{"formula": "Cs3NaU3Se8", "sg": "R-3m", "xc": "r2SCAN+rVV10", "ΔE_hull [meV/atom]": 17, "cohesive energy per atom [eV/atom]": 4.44, "density [g/cc]": 5.70, "ΔHf (incl. SOC) [eV/atom]": -1.564}
{"formula": "Ag4RhF7", "sg": "F-43m", "xc": "DFT (r2SCAN)", "ΔE_hull [meV/atom]": 108, "cohesive energy per atom [eV/atom]": 3.23, "density [g/cc]": 5.02}
{"formula": "Fr4AmO5", "sg": "C2", "xc": "DFT (r2SCAN)", "ΔE_hull [meV/atom]": 22, "density [g/cc]": 7.79, "ΔHf (incl. SOC) [eV/atom]": -1.864}
{"formula": "BaCdBiF", "sg": "P4/nmm", "xc": "r2SCAN+rVV10", "ΔE_hull [meV/atom]": 0.0, "cohesive energy per atom [eV/atom]": 3.71, "density [g/cc]": 7.54, "ΔHf (incl. SOC) [eV/atom]": -1.952}
{"formula": "CaI2·4H2O", "sg": "P21/c", "xc": "r2SCAN+rVV10", "ΔE_hull [meV/atom]": 7, "cohesive energy per atom [eV/atom]": 3.60, "density [g/cc]": 2.70, "ΔHf (incl. SOC) [eV/atom]": -1.245}
{"formula": "FrEuW2O8", "sg": "C2/c", "xc": "r2SCAN+U", "ΔE_hull [meV/atom]": 18, "density [g/cc]": 8.42}
{"formula": "ZnS2", "sg": "Pa-3", "xc": "DFT (r2SCAN)", "ΔE_hull [meV/atom]": 145, "cohesive energy per atom [eV/atom]": 2.97, "density [g/cc]": 4.09}
{"formula": "CeTe2Br2", "sg": "C2/m", "xc": "r2SCAN+rVV10", "ΔE_hull [meV/atom]": 116, "cohesive energy per atom [eV/atom]": 3.83, "density [g/cc]": 5.26, "ΔHf (incl. SOC) [eV/atom]": -1.365}
{"formula": "FeHfSbO6", "sg": "P42nm", "xc": "r2SCAN+U", "ΔE_hull [meV/atom]": 25, "density [g/cc]": 7.18, "ΔHf (incl. SOC) [eV/atom]": -2.398}
{"formula": "C2H10N2S4W", "sg": "P212121", "xc": "r2SCAN+rVV10", "ΔE_hull [meV/atom]": 51, "cohesive energy per atom [eV/atom]": 3.99, "density [g/cc]": 2.67, "ΔHf (incl. SOC) [eV/atom]": -0.352}
{"formula": "LiTlMgBr4", "sg": "P21/m", "xc": "r2SCAN+rVV10", "ΔE_hull [meV/atom]": 85, "cohesive energy per atom [eV/atom]": 3.10, "density [g/cc]": 4.49, "ΔHf (incl. SOC) [eV/atom]": -1.399}
{"formula": "CsPbCl5", "sg": "Immm", "xc": "r2SCAN+rVV10", "ΔE_hull [meV/atom]": 81, "cohesive energy per atom [eV/atom]": 2.84, "density [g/cc]": 3.95, "ΔHf (incl. SOC) [eV/atom]": -1.317}
{"formula": "Ba3ScSb3", "sg": "P21/c", "xc": "r2SCAN+rVV10", "ΔE_hull [meV/atom]": 0.0, "cohesive energy per atom [eV/atom]": 4.02, "density [g/cc]": 4.80, "ΔHf (incl. SOC) [eV/atom]": -1.269}
{"formula": "BeGa2Te4", "sg": "I-4", "xc": "r2SCAN+rVV10", "ΔE_hull [meV/atom]": 0.0, "cohesive energy per atom [eV/atom]": 3.26, "density [g/cc]": 5.52, "ΔHf (incl. SOC) [eV/atom]": -0.404}
{"formula": "Tl2BiU3O12", "sg": "R-3m", "xc": "DFT (r2SCAN)", "ΔE_hull [meV/atom]": 94, "cohesive energy per atom [eV/atom]": 5.62, "density [g/cc]": 7.04, "ΔHf (incl. SOC) [eV/atom]": -2.454}
{"formula": "scottyite (BaCu2Si2O7)", "xc": "r2SCAN+U", "ΔE_hull [meV/atom]": 0.0, "density [g/cc]": 4.59}
{"formula": "PtRuO4", "sg": "I41md", "xc": "DFT (r2SCAN)", "ΔE_hull [meV/atom]": 0.0, "cohesive energy per atom [eV/atom]": 4.82, "density [g/cc]": 9.31, "ΔHf (incl. SOC) [eV/atom]": -0.946}
{"formula": "KMg4AsP2", "sg": "P4/mmm", "xc": "DFT (r2SCAN)", "ΔE_hull [meV/atom]": 59, "cohesive energy per atom [eV/atom]": 2.94, "density [g/cc]": 2.32}
{"formula": "Li5InSe4", "sg": "Pmmn", "xc": "DFT (r2SCAN)", "ΔE_hull [meV/atom]": 29, "cohesive energy per atom [eV/atom]": 3.29, "density [g/cc]": 3.48}
{"formula": "Sr2ScBi2", "sg": "Ibam", "xc": "r2SCAN+rVV10", "ΔE_hull [meV/atom]": 62, "cohesive energy per atom [eV/atom]": 3.58, "density [g/cc]": 5.85, "ΔHf (incl. SOC) [eV/atom]": -0.913}
{"formula": "Sc2W3O12", "sg": "Pbcn", "xc": "DFT (r2SCAN)", "ΔE_hull [meV/atom]": 0.0, "cohesive energy per atom [eV/atom]": 6.68, "density [g/cc]": 4.43, "ΔHf (incl. SOC) [eV/atom]": -2.786, "experimental value": "density = 4.49 g/cm³, formation enthalpy = -4657 kJ/mol, or -2.839 eV/atom"}
{"formula": "In3NpCl6", "sg": "P21/c", "xc": "r2SCAN+U", "ΔE_hull [meV/atom]": 45, "density [g/cc]": 4.05}
{"formula": "Na3AcBi2Te6", "sg": "C2/m", "xc": "r2SCAN+rVV10", "ΔE_hull [meV/atom]": 8, "cohesive energy per atom [eV/atom]": 3.25, "density [g/cc]": 6.08, "ΔHf (incl. SOC) [eV/atom]": -0.925}
{"formula": "KTlCrO4", "sg": "Cmcm", "xc": "DFT (r2SCAN)", "ΔE_hull [meV/atom]": 31, "cohesive energy per atom [eV/atom]": 4.36, "density [g/cc]": 4.63, "ΔHf (incl. SOC) [eV/atom]": -1.789}